DFT results

* Zr-for-Mo substitution at the interface of an Mo(110) film on 4H-SiC(0001), 1.22×10¹⁴ per cm²: r2SCAN (remark: an idealized interface; this method failed its lab check on Si and Ge) n-type SBH modulation by the interfacial dopant, relative to the undoped contact 0.07 eV
* S in place of Si at the interface of CoSi2(001) on Si(001), sevenfold, 1.69×10¹⁴ per cm²: HSE06 (remark: another sort of site lies lower; a lone dopant may differ; an idealized interface; the same calculation in r2SCAN failed its lab check) n-type SBH modulation by the interfacial dopant, relative to the undoped contact -0.18 eV